First-principles data

| Crystal | Symmetry | Case | Theory | Result |
|---|---|---|---|---|
| SnBa3O4 | Pmn21, no. 31 | Li replacing Sn | r²SCAN, against HSE06's band edges | defect's donor level, below the conduction-band bottom 2.35 eV; defect's acceptor level, above the valence-band top 0.55 eV; defect's deepest level, from the nearer band edge 0.55 eV |
| NbSb3O8 | P1, no. 1 | Ta replacing Sb | r²SCAN, against HSE06's band edges | defect's donor level, below the conduction-band bottom 2.64 eV; defect's deepest level, from the nearer band edge 0.56 eV |
| AlCuTe2 | I-42d, no. 122 | H interstitial | r²SCAN+rVV10, against HSE06's band edges | defect's donor level, below the conduction-band bottom 1.73 eV; defect's acceptor level, above the valence-band top 0.53 eV; defect's deepest level, from the nearer band edge 0.53 eV; formation energy of interstitial H⁺ at the valence-band top 1.35 eV |